Q: What does r2SCAN give for Pt3Al2 [I4/mmm, no. 139]?
A: The spectral reflectance R(λ) at 450 nm is 40 %, the spectral reflectance R(λ) at 550 nm is 50 %, the spectral reflectance R(λ) at 633 nm is 63 % and the spectral reflectance R(λ) at 650 nm is 65 %.

Task: estimate the r2SCAN result for HfTiSn [P6_3/mmc, no. 194].
Answer: spectral reflectance R(λ) at 450 nm 50 %, spectral reflectance R(λ) at 550 nm 48 %, spectral reflectance R(λ) at 633 nm 49 % and spectral reflectance R(λ) at 650 nm 49 %

Q: What does r2SCAN give for BaAg5Sn2 [Immm, no. 71]?
A: The spectral reflectance R(λ) at 450 nm is 45 %, the spectral reflectance R(λ) at 550 nm is 59 %, the spectral reflectance R(λ) at 633 nm is 62 % and the spectral reflectance R(λ) at 650 nm is 62 %.

Task: estimate the r2SCAN result for Cu2Ag7 [I4/mmm].
Answer: spectral reflectance R(λ) at 450 nm 72 %, spectral reflectance R(λ) at 550 nm 88 %, spectral reflectance R(λ) at 633 nm 93 % and spectral reflectance R(λ) at 650 nm 94 %

Task: estimate the r2SCAN result for Y12Zn6Sn [Im-3, no. 204].
Answer: spectral reflectance R(λ) at 450 nm 53 %, spectral reflectance R(λ) at 550 nm 59 %, spectral reflectance R(λ) at 633 nm 58 % and spectral reflectance R(λ) at 650 nm 57 %